Calculated properties

DFT (r2SCAN) predicts that FeRhIr₄ (#47) has a net magnetic moment per f.u. of 2.5 μB. r²SCAN+rVV10 gives Na2Y2PoSe3 (R3m) a net magnetic moment per f.u. of 0.00 μB.